DFT results

compound, space group, theory, result
tetragonal AlTh₂, I4/mcm, r2SCAN, Th 6d projected DOS at the Fermi level (states/eV per Th atom) 0.79; Th 5f projected DOS at the Fermi level (states/eV per Th atom) 0.23; Al 3p projected DOS at the Fermi level (states/eV per Al atom) 0.44
ZrGe7, P2/c, r2SCAN, net spin moment 0.0 Bohr magnetons per atom